Al4P3Bi (space group I-42m, tetragonal) by PET-OMAD-S (machine-learned potential) => volume of the unit cell (16 atoms) 363.4 Å³
RbClO3 (space group R3m, rhombohedral) by optB86b-vdW => volume of the unit cell (hexagonal axes) 255.8 Å³, number of formula units Z 3
C15 ZrZn2 (space group Fd-3m) by DFT-PBEsol => unit cell volume (Z = 8) 385.0 Å³, volume per atom 16.04 Å³
Zr2HfS6 (space group P-3m1, trigonal) by PET-MAD-S 1.6 (machine-learned potential) => unit cell volume 174.2 Å³, number of formula units Z 1, volume per atom 19.36 Å³
InCl (space group Fm-3m, cubic) by DFT-PBEsol => cell volume V 246.6 Å³, number of formula units Z 4
AsP2O7 (space group P1, triclinic) by DFT-r2SCAN => unit cell volume 250.4 Å³, number of formula units Z 2, volume per atom 12.52 Å³
Mn4TaHf3 (space group P4/mmm, tetragonal) by MACE-MPA-0 (machine-learned potential) => unit cell volume (Z = 1) 123.4 Å³
PtMnZr (space group P4/nmm, tetragonal) by PET-OMat-S (machine-learned potential) (remark: not the ground state) => cell volume V (Z = 2) 105.0 Å³, volume per atom 17.50 Å³
NiPd2Pt2Fe5 (space group P4mm, tetragonal) by DFT-PBEsol => unit cell volume (Z = 1) 128.4 Å³, volume per atom 12.84 Å³
beta-FeNaO2 by PET-OMATPES (a learned potential that was trained on r²SCAN), at its own relaxed structure and not DFT's => unit-cell volume 216.8 Å³, number of atoms in the cell 16
AlMn6Ge (space group P4/mmm, tetragonal) by DFT-r2SCAN => unit-cell volume (8 atoms) 111.4 Å³
Cr5LiSe8 (space group C2/m, monoclinic) by DFT-r2SCAN => unit cell volume 572.0 Å³, number of formula units Z 2, volume per atom 20.43 Å³
Be2Nb (space group P6/mmm) by HISS => conventional cell volume (3 atoms) 34.21 Å³
Al4CuNi3 (space group R-3m, rhombohedral) by rVV10 => cell volume (hexagonal axes) 299.6 Å³, number of atoms in the cell 24
HGaO2 (space group R3m, rhombohedral) by Hartree-Fock => unit cell volume (hexagonal axes, Z = 3) 110.0 Å³
ScLaO3 (space group P63/mmc, hexagonal) by r²SCAN+rVV10 => unit-cell volume (Z = 2) 149.6 Å³, volume per atom 14.96 Å³
Zr6Tl3N4 (space group P63/mmc, hexagonal) by DFT-r2SCAN => volume of the conventional unit cell 432.1 Å³, number of atoms in the cell 26
CaSnF2I2 (space group P4mm) by DFT (LDA) => volume of the unit cell (Z = 1) 138.4 Å³, volume per atom 23.07 Å³
Mn3Ga (space group Fm-3m) by r²SCAN+rVV10 (remark: not the ground state) => unit cell volume (Z = 4) 228.9 Å³
ScAg2Te3 (space group C2/m, monoclinic) by r²SCAN+rVV10 => unit-cell volume (Z = 4) 657.8 Å³, volume per atom 27.41 Å³
Ti3Pt5 (space group Ibam) by DFT-r2SCAN => unit cell volume (Z = 4) 492.2 Å³
SnGe3O4 (space group R3, rhombohedral) by DFT-PBEsol => unit cell volume (hexagonal axes) 361.0 Å³, number of formula units Z 3
AlFe2Mn (space group I4/mmm, tetragonal) by DFT-PBEsol => unit cell volume 87.60 Å³, number of formula units Z 2
tetragonal Al3Zr by DFT-PBEsol => unit-cell volume 273.1 Å³, number of formula units Z 4
FeZrMgGe2 (space group C2/m, monoclinic) by MACE-MPA-0 (machine-learned potential) => cell volume V 337.8 Å³, number of atoms in the cell 20
HfPt2S6 (space group C2/m) by MACE-MPA-0+D3(BJ) (machine-learned potential) => cell volume V (18 atoms) 347.5 Å³, volume per atom 19.30 Å³
LaAlSi (space group I41md) by PBEsol+D3(BJ) => unit cell volume (Z = 4) 258.0 Å³
V2Ba2O7 (space group C2/m, monoclinic) by DFT-r2SCAN => conventional cell volume (Z = 2) 403.6 Å³
chalcopyrite CdSiP2 by DFT (LDA) => conventional cell volume (Z = 4) 326.4 Å³
ordered In1.5Ga0.5NAs (space group P3m1, trigonal) by DFT-PBE => volume of the conventional unit cell 171.4 Å³, number of atoms in the cell 8
Al2In2SbAs3 (space group Pm, monoclinic) by PET-OMat-S (machine-learned potential) => unit cell volume 224.3 Å³, number of formula units Z 1, volume per atom 28.03 Å³
In (space group Pa-3, cubic) by DFT (LDA) => cell volume V (8 atoms) 200.9 Å³, volume per atom 25.11 Å³